First-principles data

FeP6Pt (No. 12) was studied in r²SCAN, where its unit cell volume equals 492.7 Å³ and its number of atoms in the cell equals 32.